Calculated properties

GdCuGe in #194
functional: DFT-r2SCAN
energy above the ground-state hull: 0.0 meV/atom
cohesive energy of the solid: 4.65 eV atom⁻¹
DOS at the Fermi level: 0.22 per eV per atom
band value of the electronic specific heat coefficient: 1.59 mJ/(mol K²)
density: 8.30 g cm⁻³

Co2Ni in #12
functional: DFT-r2SCAN
energy above the ground-state hull: 34 meV/atom
cohesive energy of the solid: 4.69 eV atom⁻¹
DOS at the Fermi level: 0.84 per eV per atom
band value of the electronic specific heat coefficient: 5.94 mJ/(mol K²)
density: 9.22 g cm⁻³

Ba3Au8Bi3 in C2/m
functional: r²SCAN+rVV10
energy above the ground-state hull: 66 meV/atom
cohesive energy of the solid: 3.73 eV atom⁻¹
DOS at the Fermi level: 0.34 per eV per atom
band value of the electronic specific heat coefficient: 11.1 mJ/(mol K²)
density: 11.93 g cm⁻³
DFT+SOC formation energy: -0.506 eV atom⁻¹

Sc3Au2Al in #123
functional: DFT-r2SCAN
energy above the ground-state hull: 39 meV/atom
cohesive energy of the solid: 4.48 eV atom⁻¹
DOS at the Fermi level: 0.51 per eV per atom
band value of the electronic specific heat coefficient: 7.20 mJ/(mol K²)
density: 7.93 g cm⁻³
DFT+SOC formation energy: -0.752 eV atom⁻¹

Zr6CoNi in #139
functional: DFT-r2SCAN
energy above the ground-state hull: 51 meV/atom
cohesive energy of the solid: 5.58 eV atom⁻¹
DOS at the Fermi level: 0.67 per eV per atom
band value of the electronic specific heat coefficient: 12.72 mJ/(mol K²)
density: 7.00 g cm⁻³

YScRuPt in #216
functional: DFT-r2SCAN
energy above the ground-state hull: 97 meV/atom
cohesive energy of the solid: 5.90 eV atom⁻¹
DOS at the Fermi level: 0.34 per eV per atom
band value of the electronic specific heat coefficient: 3.24 mJ/(mol K²)
density: 9.63 g cm⁻³
DFT+SOC formation energy: -0.854 eV atom⁻¹

Fr2CrI4 in I4/mmm
functional: r²SCAN+U+rVV10
energy above the ground-state hull: 21 meV/atom
DOS at the Fermi level: 0.11 per eV per atom
band value of the electronic specific heat coefficient: 1.82 mJ/(mol K²)
density: 5.30 g cm⁻³
DFT+SOC formation energy: -1.223 eV atom⁻¹

LaRhCuGaSn in #129
functional: DFT-r2SCAN
energy above the ground-state hull: 68 meV/atom
cohesive energy of the solid: 4.51 eV atom⁻¹
DOS at the Fermi level: 0.50 per eV per atom
band value of the electronic specific heat coefficient: 5.95 mJ/(mol K²)
density: 8.13 g cm⁻³
DFT+SOC formation energy: -0.632 eV atom⁻¹

AlRuIrO6 in #163
functional: DFT-r2SCAN
energy above the ground-state hull: 82 meV/atom
cohesive energy of the solid: 5.35 eV atom⁻¹
DOS at the Fermi level: 0.41 per eV per atom
band value of the electronic specific heat coefficient: 8.64 mJ/(mol K²)
density: 7.86 g cm⁻³
DFT+SOC formation energy: -1.585 eV atom⁻¹

K2RaPtO4 in #119
functional: DFT-r2SCAN
energy above the ground-state hull: 0.0 meV/atom
cohesive energy of the solid: 4.11 eV atom⁻¹
DOS at the Fermi level: 0.29 per eV per atom
band value of the electronic specific heat coefficient: 5.52 mJ/(mol K²)
density: 6.43 g cm⁻³
DFT+SOC formation energy: -1.600 eV atom⁻¹

WNi2Pt in #62
functional: DFT-r2SCAN
energy above the ground-state hull: 0.0 meV/atom
cohesive energy of the solid: 5.94 eV atom⁻¹
DOS at the Fermi level: 0.59 per eV per atom
band value of the electronic specific heat coefficient: 5.56 mJ/(mol K²)
density: 16.03 g cm⁻³
DFT+SOC formation energy: -0.191 eV atom⁻¹

Zr4Rh7Sn6 in Im-3m
functional: DFT-r2SCAN
energy above the ground-state hull: 92 meV/atom
cohesive energy of the solid: 5.42 eV atom⁻¹
DOS at the Fermi level: 0.43 per eV per atom
band value of the electronic specific heat coefficient: 17.2 mJ/(mol K²)
density: 9.59 g cm⁻³
DFT+SOC formation energy: -0.693 eV atom⁻¹

Sc4RhTe in Pnma
functional: DFT-r2SCAN
energy above the ground-state hull: 0.0 meV/atom
cohesive energy of the solid: 4.81 eV atom⁻¹
DOS at the Fermi level: 0.70 per eV per atom
band value of the electronic specific heat coefficient: 9.90 mJ/(mol K²)
density: 5.26 g cm⁻³
DFT+SOC formation energy: -0.836 eV atom⁻¹

CsMn5Se8 in #12
functional: DFT-r2SCAN
energy above the ground-state hull: 19 meV/atom
cohesive energy of the solid: 3.52 eV atom⁻¹
DOS at the Fermi level: 0.48 per eV per atom
band value of the electronic specific heat coefficient: 15.7 mJ/(mol K²)
density: 5.33 g cm⁻³

ZrTiCo2 in Fm-3m
functional: DFT-r2SCAN
energy above the ground-state hull: 40 meV/atom
cohesive energy of the solid: 5.28 eV atom⁻¹
DOS at the Fermi level: 0.54 per eV per atom
band value of the electronic specific heat coefficient: 5.08 mJ/(mol K²)
density: 7.12 g cm⁻³

NiV2Se4S2 in C2/m
functional: r²SCAN+rVV10
energy above the ground-state hull: 96 meV/atom
cohesive energy of the solid: 4.20 eV atom⁻¹
DOS at the Fermi level: 0.25 per eV per atom
band value of the electronic specific heat coefficient: 5.22 mJ/(mol K²)
density: 5.32 g cm⁻³

RbGa2Bi2 in #139
functional: r²SCAN+rVV10
energy above the ground-state hull: 14 meV/atom
cohesive energy of the solid: 2.62 eV atom⁻¹
DOS at the Fermi level: 0.13 per eV per atom
band value of the electronic specific heat coefficient: 1.55 mJ/(mol K²)
density: 6.51 g cm⁻³
DFT+SOC formation energy: -0.201 eV atom⁻¹

Hf2Al3Ge3 in #115
functional: DFT-r2SCAN
energy above the ground-state hull: 78 meV/atom
cohesive energy of the solid: 4.72 eV atom⁻¹
DOS at the Fermi level: 0.40 per eV per atom
band value of the electronic specific heat coefficient: 7.52 mJ/(mol K²)
density: 8.00 g cm⁻³
DFT+SOC formation energy: -0.327 eV atom⁻¹

Ag3Au3Al2 in #47
functional: DFT-r2SCAN
energy above the ground-state hull: 78 meV/atom
cohesive energy of the solid: 3.41 eV atom⁻¹
DOS at the Fermi level: 0.26 per eV per atom
band value of the electronic specific heat coefficient: 4.80 mJ/(mol K²)
density: 11.99 g cm⁻³
DFT+SOC formation energy: -0.163 eV atom⁻¹

Nb6MoMn in #139
functional: DFT-r2SCAN
energy above the ground-state hull: 45 meV/atom
cohesive energy of the solid: 5.93 eV atom⁻¹
DOS at the Fermi level: 0.95 per eV per atom
band value of the electronic specific heat coefficient: 17.84 mJ/(mol K²)
density: 8.63 g cm⁻³

MgRhGe in P4/nmm
functional: DFT-r2SCAN
energy above the ground-state hull: 32 meV/atom
cohesive energy of the solid: 4.25 eV atom⁻¹
DOS at the Fermi level: 0.40 per eV per atom
band value of the electronic specific heat coefficient: 2.82 mJ/(mol K²)
density: 6.53 g cm⁻³

BaVNiP2 in I-4m2
functional: DFT-r2SCAN
energy above the ground-state hull: 0.0 meV/atom
cohesive energy of the solid: 4.67 eV atom⁻¹
DOS at the Fermi level: 0.28 per eV per atom
band value of the electronic specific heat coefficient: 3.35 mJ/(mol K²)
density: 5.27 g cm⁻³

Y2Pd2In in #15
functional: DFT-r2SCAN
energy above the ground-state hull: 53 meV/atom
cohesive energy of the solid: 4.64 eV atom⁻¹
DOS at the Fermi level: 0.55 per eV per atom
band value of the electronic specific heat coefficient: 6.50 mJ/(mol K²)
density: 7.63 g cm⁻³

TiPd2Ag in #123
functional: DFT-r2SCAN
energy above the ground-state hull: 61 meV/atom
cohesive energy of the solid: 4.36 eV atom⁻¹
DOS at the Fermi level: 0.57 per eV per atom
band value of the electronic specific heat coefficient: 5.36 mJ/(mol K²)
density: 9.75 g cm⁻³